Simulation summary

V6Ni16Si7 (Fm-3m); DFT-r2SCAN (remark: the magnetic order is undecided); total magnetic moment 3.51 μB per formula unit
CuFe2S6 (Pmn21); r2SCAN+rVV10; magnetic moment 0.00 μB per formula unit
Ni3VTe2S2 (Cmm2); DFT-r2SCAN; magnetic moment per formula unit 2.02 μB
triclinic BiAgP2S6 (P-1); r2SCAN+rVV10; net magnetic moment 0.00 μB/formula unit
cubic Ti4LaSb12 (Im-3); DFT-r2SCAN (remark: the magnetic order is undecided); net magnetic moment 0.88 μB per formula unit
rhombohedral Mn4P2S (R-3m); r2SCAN+rVV10; magnetic moment 0.00 μB per formula unit
cubic PtRhMnMg (F-43m); LDA (VWN); total spin moment per formula unit 4.27 μB
hexagonal Ga2InAu2 (P63/mmc); DFT-r2SCAN; magnetic moment 0.00 μB/formula unit
monoclinic Os3UK2O12 (C2); DFT-r2SCAN; total spin moment 0.00 μB per formula unit
tetragonal AuRbF4 (I4/mcm); PBE0; total spin moment 0.00 μB per formula unit
monoclinic Fe2P3O10 (P21/m); DFT-r2SCAN; total spin moment 0.00 μB/formula unit
cubic TiCo (Pm-3m); WC (remark: doubtful); magnetic moment 0.65 μB/formula unit
tetragonal Sr2AsF (P4/nmm); DFT-r2SCAN; magnetic moment 0.00 μB per formula unit
orthorhombic CoFr2O3 (Cmcm); r2SCAN+U; magnetic moment 0.00 μB/formula unit
tetragonal AlCuGeSe4 (I-4); r2SCANh; total magnetic moment per formula unit 0.00 μB
FeNi7B4 (Cmm2); DFT-r2SCAN (remark: another spin order may be lower); total magnetic moment 2.91 μB/formula unit
trigonal ReNa2F6 (P-3m1); DFT-PBEsol (remark: another spin order may be lower); net moment per formula unit 3.00 μB
monoclinic Ti3FeKO8 (Cm); r2SCAN+U; magnetic moment 0.00 μB per formula unit
monoclinic Mn3K2I8 (C2/m); r2SCAN+U+rVV10; total spin moment per formula unit 0.00 μB
tetragonal BiPrS2Cl2 (P4mm); PBEsol+D3 (remark: another spin order may be lower); total magnetic moment per formula unit 2.00 μB
tetragonal Ni5TiGe (I4/mmm); DFT-r2SCAN (remark: the magnetic order is undecided); total magnetic moment 0.05 μB per formula unit
orthorhombic AlBa3P3 (Cmce); DFT-r2SCAN; magnetic moment 0.00 μB per formula unit
K2Hg3Te4 (Ibam); r2SCAN+rVV10; net moment 0.00 μB/formula unit
tetragonal Al8Rh2Eu2SiGe3 (I4mm); DFT-PBEsol (remark: another spin order may be lower); total spin moment per formula unit 13.66 μB